compound, symmetry, method, anisotropic Migdal–Eliashberg critical temperature Tc calculated with r²SCAN [K], lab value
C16 Zr2Ni, -, anisotropic Eliashberg theory in r2SCAN, 4.6, superconducting temperature 1.52 K
Sc6BeTe2, P-62m, anisotropic Eliashberg theory in r2SCAN, 2.0, -